{"formula": "Sr2NaKCl6", "sg": "R3", "case": "+0.75% uniaxial strain along [11-20]", "xc": "hybrid DFT (HSE06)", "unit-cell parameter a [Å]": 7.449, "lattice parameter c [Å]": 19.69, "theoretical density [g/cm3]": 2.357, "mean nearest-neighbor separation [Å]": 2.896, "smallest first-neighbour distance of strontium [Å]": 2.868, "first-shell Sr bond distance (max.) [Å]": 2.939}